Simulation summary

According to HSE06, CuTaO3 (R-3c) has a net magnetic moment μ of 0.0 μ_B/atom.
According to r²SCAN+rVV10, CsGeCl3 (I-43m) has a net magnetic moment μ of 0.0 μ_B/atom.
According to r²SCAN+U+rVV10, Ag2PbMnBr8 (P2/m) has a net magnetic moment μ of 0.3 μ_B/atom.
At the r²SCAN+U level, MnSbO2(PO4) (Pbcn) shows a net magnetic moment μ of 0.0 μ_B/atom.
At the r²SCAN+rVV10 level, Ba7AuSb2O2 (I4/mmm) shows a net magnetic moment μ of 0.0 μ_B/atom.
According to PBEsol, InNiF3 (Pm-3m) has a net magnetic moment μ of 0.0 μ_B/atom.
At the MVS level, NbMn2Ga (Fm-3m) (spins ferromagnetic) shows a net magnetic moment μ of 1.2 μ_B/atom.
According to r²SCAN+U, Na2Fe(SO4)F3 (P21/m) has a net magnetic moment μ of 0.0 μ_B/atom.
At the r²SCAN+U+rVV10 level, CdCl2-type NiCl2 (R-3m) shows a net magnetic moment μ of 0.0 μ_B/atom.
At the r²SCAN+U level, TaVO4 (P21/c) shows a net magnetic moment μ of 0.0 μ_B/atom.
According to r2SCAN, La3CoSn (P-1) has a net magnetic moment μ of 0.0 μ_B/atom.
According to PBEsol, a (10-10)-oriented film of SrLa2Cu6 (film thickness ca. 13 Å, Miller–Bravais indices {11-20} in the hexagonal parent, Li substitution at the outermost Cu positions) has a net magnetic moment μ of 0.1 μ_B/atom.